First-principles data

Formula  Space group  Functional  Result
YMg11Ni  C2/m, monoclinic  r²SCAN  volume of the conventional unit cell 564.5 Å³; number of formula units Z 2; volume per atom 21.71 Å³
galena (PbS)  Fm-3m  GGA-PBEsol  unit cell volume 205.6 Å³; number of formula units Z 4
Cs2AuIn  Cmcm, orthorhombic  r²SCAN  conventional cell volume (16 atoms) 748.8 Å³
Ba2HfNbO6  P4/mmm, tetragonal  GGA-PBEsol  unit cell volume (Z = 1) 138.8 Å³